Simulation summary

Within HSE06, a defect pair of carbon substituting for aluminum and germanium substituting for aluminum (C_Al–Ge_Al) in sapphire (Al₂O₃) (remark: C_Al–Ge_Al(-6) has rearranged away from the named sites; some electrons of C_Al–Ge_Al(-6) may be the host's own; C_Al–Ge_Al(-6) may not be converged) is found to have a metastable charge-state transition level (5-/6-) referenced to the VBM of 7.24 eV and a metastable charge-state transition level (5-/6-) under the CBM of 0.87 eV.
Within r²SCAN, a defect pair of a selenium vacancy and a hydrogen interstitial (V_Se–Hᵢ) in zinc-blende ZnSe (F4̄3m, #216) is found to have a metastable charge-state transition level (0/-) referenced to the VBM of 1.12 eV.
Be on Ga's site next to Zn on Ga's site in wurtzite GaN (P63mc) was studied in HSE06 (remark: the host may rearrange around Be_Ga–Zn_Ga(+1)), where its metastable charge-state transition level (+/0) referenced to the VBM equals 0.60 eV and its metastable charge-state transition level (+/0) under the CBM equals 2.60 eV.
Within r²SCAN, a defect pair of fluorine substituting for oxygen and a titanium vacancy (F_O–V_Ti) in anatase (TiO₂) (remark: the host may rearrange around F_O–v_Ti(0)) is found to have a metastable charge-state transition level (0/-) referenced to the VBM of 1.15 eV.
Al on Hf's site next to Mg on Hf's site in monoclinic HfO2 (P21/c) was studied in r²SCAN, where its metastable charge-state transition level (2-/3-) referenced to the VBM equals 0.99 eV.
Within r²SCAN, sulfur substituting for oxygen (S_O) in β-Ga₂O₃ (C2/m, #12) (remark: S_O(+4) may not be converged; the host may rearrange around S_O(+4)) is found to have a metastable charge-state transition level (4+/3+) referenced to the VBM of 0.70 eV.
Within HSE06, a defect pair of boron on the nitrogen site and nitrogen on the boron site (B_N–N_B) in h-BN is found to have a metastable charge-state transition level (0/-) referenced to the VBM of 5.25 eV, a metastable charge-state transition level (0/-) under the CBM of 0.30 eV, a metastable charge-state transition level (-/2-) referenced to the VBM of 0.90 eV and a metastable charge-state transition level (-/2-) under the CBM of 4.65 eV.
A defect pair of nitrogen substituting for arsenic and an arsenic vacancy (N_As–V_As) in zinc-blende GaAs was studied in HSE06 (remark: N_As–v_As can rearrange into a lower defect), where its metastable charge-state transition level (3+/2+) referenced to the VBM equals 0.29 eV, its metastable charge-state transition level (3+/2+) under the CBM equals 1.06 eV, its metastable charge-state transition level (+/0) referenced to the VBM equals 0.83 eV, its metastable charge-state transition level (+/0) under the CBM equals 0.52 eV, its metastable charge-state transition level (0/-) referenced to the VBM equals 0.69 eV and its metastable charge-state transition level (0/-) under the CBM equals 0.66 eV.
A defect pair of tantalum substituting for zirconium and interstitial oxygen (Ta_Zr–Oᵢ) in monoclinic ZrO₂ was studied in HSE06, where its metastable charge-state transition level (0/-) referenced to the VBM equals 1.84 eV and its metastable charge-state transition level (0/-) under the CBM equals 3.36 eV.
N on O's site next to a vacancy of O in α-SnO (P4/nmm) was studied in r²SCAN, where its metastable charge-state transition level (+/0) referenced to the VBM equals 0.34 eV and its metastable charge-state transition level (0/-) referenced to the VBM equals 0.24 eV.
Within HSE06, C on N's site next to interstitial H in beta-Si3N4 (P63/m) is found to have a metastable charge-state transition level (2+/+) referenced to the VBM of 0.34 eV, a metastable charge-state transition level (2+/+) under the CBM of 5.43 eV, a metastable charge-state transition level (-/2-) referenced to the VBM of 3.38 eV and a metastable charge-state transition level (-/2-) under the CBM of 2.40 eV.
Within HSE06, a defect pair of phosphorus substituting for silicon and a hydrogen interstitial (P_Si–Hᵢ) in sinoite (Si₂N₂O) (remark: some electrons of P_Si–H_i(-4) may be the host's own; P_Si–H_i(-4) may not be converged; the host may rearrange around P_Si–H_i(-4)) is found to have a metastable charge-state transition level (3-/4-) referenced to the VBM of 5.78 eV and a metastable charge-state transition level (3-/4-) under the CBM of 0.83 eV.
A defect pair of carbon substituting for oxygen and fluorine substituting for oxygen (C_O–F_O) in α-quartz SiO₂ was studied in HSE06 (remark: the host may rearrange around C_O–F_O(+3); C_O–F_O(+3) may not be converged), where its metastable charge-state transition level (3+/2+) referenced to the VBM equals 1.20 eV and its metastable charge-state transition level (3+/2+) under the CBM equals 6.59 eV.
Within PBE0, carbon substituting for nitrogen (C_N) in w-AlN is found to have a metastable charge-state transition level (3+/2+) referenced to the VBM of 0.85 eV.